DFT results

DFT-r2SCAN gives ThSiTe (space group I4/mmm) a unit cell volume (12 atoms) of 322.8 Å³ and a volume per atom of 26.90 Å³.
DFT-PBE gives t-Te a unit cell volume (3 atoms) of 105.2 Å³.
r²SCAN+D4 predicts that In7PAs6 (space group R3m) has a unit cell volume (hexagonal axes, 42 atoms) of 1168 Å³.
r²SCAN+rVV10 gives AlInBaTe4 (space group P4/nbm) a volume of the conventional unit cell (14 atoms) of 519.1 Å³.